Computed values

r2SCAN+rVV10 gives RbInSe2 [#92] a net spin moment of 0.00 Bohr magnetons per atom.
PBEsol predicts that ScCoP [#62] has a net spin moment of 0.00 Bohr magnetons per atom.
r2SCAN+rVV10 predicts that PbHgI4 [#1] has a net spin moment of 0.00 Bohr magnetons per atom.
PBE gives LiCu3ZrS4 [#215] a net spin moment of 0.00 Bohr magnetons per atom.
r2SCAN+rVV10 predicts that ReO3F [#36] has a net spin moment of 0.00 Bohr magnetons per atom.
r2SCAN predicts that CeNiZn [#189] has a net spin moment of 0.15 Bohr magnetons per atom.
r2SCAN+rVV10 gives Ta3SiTe6 [#7] a net spin moment of 0.00 Bohr magnetons per atom.
r2SCAN+rVV10 gives Ac3CuCl3 [#221] a net spin moment of 0.00 Bohr magnetons per atom.
r2SCAN gives La3Yb [Pm-3m] a net spin moment of 0.00 Bohr magnetons per atom.
r2SCAN gives EuBeF4 [#141] (remark: the magnetic order is undecided) a net spin moment of 1.17 Bohr magnetons per atom.
r2SCAN gives MgNi2As2 [#139] a net spin moment of 0.00 Bohr magnetons per atom.
r2SCAN predicts that KNa2BeF5 [#140] has a net spin moment of 0.00 Bohr magnetons per atom.
r2SCAN gives PdGaAl [#216] a net spin moment of 0.00 Bohr magnetons per atom.
r2SCAN predicts that LiTiNbN3 [#44] has a net spin moment of 0.00 Bohr magnetons per atom.
r2SCAN+U+rVV10 predicts that NiGe(OH)6 [R3] has a net spin moment of 0.00 Bohr magnetons per atom.
optB86b-vdW predicts that SnO [#15] has a net spin moment of 0.00 Bohr magnetons per atom.